Na2YScS4 in P2/m, monoclinic by r2SCAN -> mean Bader basin volume (Na) 9.2 Å³, mean Bader basin volume (Y) 14.0 Å³, mean Bader basin volume (Sc) 10.4 Å³, mean Bader basin volume (S) 32.1 Å³
Pd3PtZn in C2/c by r2SCAN -> mean Bader basin volume (Pd) 15.1 Å³, mean Bader basin volume (Pt) 17.4 Å³, mean Bader basin volume (Zn) 10.8 Å³
Sc3InO2 in Pmmn by r2SCAN -> mean Bader basin volume (Sc) 12.7 Å³, mean Bader basin volume (In) 43.0 Å³, mean Bader basin volume (O) 13.4 Å³
K2CoWO2(PO4)2 in P41212, tetragonal by r²SCAN+U -> mean Bader basin volume (K) 20.0 Å³, mean Bader basin volume (Co) 9.1 Å³, mean Bader basin volume (W) 8.8 Å³, mean Bader basin volume (P) 2.8 Å³, mean Bader basin volume (O) 15.6 Å³
ScMgAl2 in Cmcm, orthorhombic by r2SCAN -> mean Bader basin volume (Sc) 13.0 Å³, mean Bader basin volume (Mg) 6.5 Å³, mean Bader basin volume (Al) 27.5 Å³
H9Si3N in P-1, triclinic by r²SCAN+rVV10 -> mean Bader basin volume (N) 19.1 Å³, mean Bader basin volume (H) 12.6 Å³, mean Bader basin volume (Si) 5.3 Å³
Ca3Sb4 in Cmcm by r²SCAN+rVV10 -> mean Bader basin volume (Ca) 15.2 Å³, mean Bader basin volume (Sb) 39.9 Å³
MgPd2Cu2 in C2/m, monoclinic by r2SCAN -> mean Bader basin volume (Mg) 5.3 Å³, mean Bader basin volume (Pd) 18.7 Å³, mean Bader basin volume (Cu) 13.5 Å³
C10H5ClF2N2OS in P-1, triclinic by r²SCAN+rVV10 -> mean Bader basin volume (F) 15.4 Å³
Nb4Cr2Al3C3 in C2/c, monoclinic by r2SCAN -> mean Bader basin volume (Nb) 14.3 Å³, mean Bader basin volume (Cr) 11.5 Å³, mean Bader basin volume (Al) 16.8 Å³, mean Bader basin volume (C) 10.7 Å³
BaAg2PuCl8 in P-1, triclinic by r²SCAN+U -> mean Bader basin volume (Ag) 22.2 Å³, mean Bader basin volume (Ba) 29.0 Å³, mean Bader basin volume (Pu) 18.1 Å³, mean Bader basin volume (Cl) 32.8 Å³
VMnCo2 in Fm-3m, cubic by r2SCAN -> mean Bader basin volume (V) 9.8 Å³, mean Bader basin volume (Mn) 11.0 Å³, mean Bader basin volume (Co) 13.3 Å³
Nb2PTe2 in R-3m, rhombohedral by r²SCAN+rVV10 -> mean Bader basin volume (Nb) 14.1 Å³, mean Bader basin volume (P) 18.9 Å³, mean Bader basin volume (Te) 34.4 Å³
NaSrTbCl6 in P-31c, trigonal by r²SCAN+rVV10 -> mean Bader basin volume (Na) 8.9 Å³, mean Bader basin volume (Sr) 19.2 Å³, mean Bader basin volume (Tb) 15.5 Å³, mean Bader basin volume (Cl) 34.9 Å³
RbPdIO6 in P312, trigonal by r2SCAN -> mean Bader basin volume (Rb) 27.0 Å³, mean Bader basin volume (Pd) 11.2 Å³, mean Bader basin volume (I) 8.8 Å³, mean Bader basin volume (O) 15.1 Å³
LaPdAgSn2 in P4/nmm, tetragonal by r2SCAN -> mean Bader basin volume (La) 24.2 Å³, mean Bader basin volume (Pd) 23.0 Å³, mean Bader basin volume (Ag) 22.4 Å³, mean Bader basin volume (Sn) 24.1 Å³